First-principles data

| compound | symmetry | method | volume [Å³ per atom] |
|---|---|---|---|
| In2MgF8 | C2/m | r2SCAN | 12.3 |
| Al4Zn4Mg5 | I4/m | r2SCAN | 18.1 |